1. AlPt₂Ta [P4/mmm]: r²SCAN unit cell volume (4 atoms) 60.88 Å³
2. Ag₃₂RuY₃₁ [Im3̄m]: r²SCAN conventional cell volume 3011 Å³, number of formula units Z 2
3. Cu₄InMg₃ [I4/mmm]: LDA cell volume (16 atoms) 238.6 Å³, volume per atom 14.91 Å³
4. Hg2SiSeS3 [P1]: GGA-PBEsol unit cell volume (Z = 1) 162.8 Å³